cubic Y2O3, Hf_Y–Si_Y pair
functional: PBE0
(3+/2+) charge transition level above the VBM: 0.90 eV
(2+/0) charge transition level above the VBM: 4.72 eV
acceptor ionization energy (0/-): 5.45 eV
(-/2-) charge transition level above the VBM: 5.88 eV

NbCo6Al5 (Cmmm, no. 65)
functional: r2SCAN meta-GGA
maximum local spin magnetic moment μ_spin within a sphere: 0.91 Bohr magnetons

Tl3CeU2Se6 (C2/m, no. 12)
functional: r2SCAN+rVV10 shifted to the HSE06 gap
refractive index for 589 nm light polarised at an angle of 12° to the a-axis: 2.25
refractive index at 589 nm for light polarized at 12° to b: 2.50
n(589 nm, E ⊥ ab): 3.01

CuAuSe4 (P21/m), electrons
functional: HSE06+SOC
thermopower S with 1e+18 carriers/cm³ at 900 K: -169 μV/K
thermopower S with 1e+19 carriers/cm³ at 900 K: -311 μV/K
thermopower S with 1e+20 carriers/cm³ at 900 K: -167 μV/K
thermopower S with 1e+21 carriers/cm³ at 900 K: -76 μV/K